{"formula": "Rh₃Ni₃Ag₂Al₈ intermetallic", "sg": "P4/mmm, No. 123", "case": "on the lattice of Rh3Ni3Cu2Al8", "xc": "BEEF-vdW", "near-Fermi-level density of states (DOS, window half-width ≈ 0.4 eV) [states/eV per atom]": 0.406}
{"formula": "Pd6SnSb2", "sg": "P-62m", "xc": "r2SCAN", "enthalpy of formation [eV atom⁻¹]": -0.5}